amorphous Fe62B28Si10 by r²SCAN (remark: a learned potential made the glass) => harmonic phonon specific heat at 100 K 0.229 kJ/(kg K), harmonic phonon specific heat at 150 K 0.345 kJ/(kg K), harmonic phonon specific heat at 200 K 0.421 kJ/(kg K), harmonic phonon specific heat at 250 K 0.472 kJ/(kg K), harmonic phonon specific heat at room temperature 0.507 kJ/(kg K), harmonic phonon specific heat at 400 K 0.548 kJ/(kg K)